r2SCAN run on cubic TiK₂TeO₆ [Fm3̄m], lattice fixed to that of K₂HfTeO₆ finished: average high-frequency dielectric constant = 5.302, n_avg (long-wavelength limit, mean over directions) = 2.303, signed birefringence (n_ε − n_ω) = 0.000
r²SCAN+U run on rhombohedral TcRuCrO₆ [R3] finished: volume per atom = 11.1 Å³/atom